Simulation summary

compound & symmetry & method & free-carrier plasma frequency [eV] & r.m.s. Fermi speed [×10⁵ m/s] & ρ$_{0λ}$ product [×10⁻¹⁶ Ω m²] & ω$_{p}$,min [eV] & largest principal plasma frequency [eV] & electrical resistivity times electron mean free path (ρ·λ) for transport along the best axis [×10⁻¹⁶ Ω m²] \\
\hline
RhPt$_{12}$Sn$_{3}$ & P4/mmm & r²SCAN & 3.03 & 2.83 & 17.6 & 1.95 & 3.44 & 14.2 \\
VRh$_{6}$Zn$_{5}$ & Cmmm & r²SCAN & 3.87 & 4.14 & 15.4 & 3.44 & 4.60 & 11.2 \\
Sc3Sn & Pmmn & r²SCAN & 1.59 & 2.37 & 49.5 & 1.43 & 1.83 & 36.9 \\
CaIrSn2 & Cmcm & r²SCAN & 4.02 & 6.34 & 20.5 & 3.29 & 4.68 & 15.5 \\